Computed values

ruthenium monoaluminide (space group P4/mmm)
functional: SOGGA
volume of the conventional unit cell: 26.22 Å³
number of formula units Z: 1

V₁₀Si₆B (space group P3̄1m)
functional: r2SCAN
cell volume V: 211.0 Å³
number of formula units Z: 1
volume per atom: 12.41 Å³

low cristobalite (silicon(IV) oxide)
functional: BKS (force field)
volume of the unit cell: 158.1 Å³
number of formula units Z: 4

IrPdO2 (space group R-3m)
functional: HISS+SOC
unit cell volume (hexagonal axes, 12 atoms): 148.8 Å³

Ba3Al2O6 (space group I4/mmm)
functional: r2SCAN
unit cell volume: 324.9 Å³
number of atoms in the cell: 22

ordered VTe₁.₇₅Se₀.₂₅ (space group P3m1)
functional: rVV10
conventional cell volume: 310.0 Å³
number of atoms in the cell: 12

Cu2CmO4 (space group I41/a)
functional: r2SCAN
unit cell volume: 320.0 Å³
number of atoms in the cell: 28
volume per atom: 11.43 Å³

PbGeSi₂O₈ (space group C2)
functional: PBEsol
cell volume (Z = 2): 361.7 Å³

Ba₄ZnO (space group Cmcm)
functional: r2SCAN
cell volume V (Z = 4): 1077 Å³

1T-platinum ditelluride
functional: LDA
unit-cell volume: 71.15 Å³
number of atoms in the cell: 3

La₃Y₃Zn₃AlTl₂ (space group Imm2)
functional: MACE-MPA-0 (machine-learned potential)
conventional cell volume (24 atoms): 638.4 Å³

AgAuZnSiTe₄ (space group I4̄)
functional: CAM-B3LYP
unit cell volume: 481.6 Å³
number of formula units Z: 2

Ta₃Mo₂WB₆ (space group C2)
functional: r2SCAN
cell volume V (24 atoms): 258.1 Å³

Pd₄CuAg (space group C2/m)
functional: BEEF-vdW
conventional cell volume: 188.6 Å³
number of atoms in the cell: 12
volume per atom: 15.71 Å³

Tl2MoO6 (space group Aea2)
functional: r2SCAN
unit cell volume (36 atoms): 482.8 Å³

ScHf₇ (space group Immm)
functional: r2SCAN
unit cell volume: 362.9 Å³
number of formula units Z: 2

MgScZnSn (space group F4̄3m)
functional: r²SCAN+rVV10
unit cell volume: 322.8 Å³
number of formula units Z: 4
volume per atom: 20.18 Å³

CoZnAl (space group F-43m)
functional: rSCAN
conventional cell volume (Z = 4): 174.4 Å³
volume per atom: 14.53 Å³

La₇Ni₈InO₁₆(O₂)₈ (space group P1)
functional: r²SCAN+U
cell volume V (48 atoms): 608.2 Å³

BiSb₃Se₃Te₃ (space group Pm)
functional: PET-OMat-S+D3(BJ) (machine-learned potential)
volume of the unit cell: 295.0 Å³
number of formula units Z: 1

VMo₆ (space group R3̄m)
functional: r2SCAN
unit cell volume (hexagonal axes): 320.8 Å³
number of formula units Z: 3

PrOs₂Si₂ (space group I4/mmm)
functional: r2SCAN
unit cell volume: 176.0 Å³
number of atoms in the cell: 10
volume per atom: 17.60 Å³

Mn₂SbF (space group P4/mmm)
functional: r²SCAN+rVV10
unit cell volume: 72.64 Å³
number of formula units Z: 1
volume per atom: 18.16 Å³

ordered Sn₀.₅Ge₀.₂₅Si₀.₂₅O₂ (space group C2)
functional: MACE-MPA-0+D3(BJ) (machine-learned potential)
volume of the unit cell (24 atoms): 388.3 Å³

KHBr2 (space group R-3m)
functional: PBEsol
cell volume (hexagonal axes, Z = 3): 430.4 Å³

Cs₂RbGaF₆ (space group Fm3̄m)
functional: PBEsol
volume of the unit cell: 760.0 Å³
number of atoms in the cell: 40

VSCl (space group Pmmn)
functional: HSE06+D3
unit cell volume (6 atoms): 117.7 Å³

Rh₂Au₃ (space group I4/mmm)
functional: r2SCAN
conventional cell volume (10 atoms): 160.6 Å³

TlCu2Br3 (space group Cc)
functional: r²SCAN+rVV10
unit cell volume (Z = 4): 625.4 Å³
volume per atom: 26.06 Å³

ThOI2 (space group R3m)
functional: r²SCAN+rVV10
conventional cell volume (hexagonal axes): 345.5 Å³
number of formula units Z: 3

Sc₂Mo₄Al₃C₃ (space group Cmcm)
functional: r2SCAN
cell volume: 680.6 Å³
number of atoms in the cell: 48
volume per atom: 14.18 Å³

TaMo6 (space group R-3m)
functional: PET-OMat-S (machine-learned potential)
unit cell volume (hexagonal axes, 21 atoms): 337.9 Å³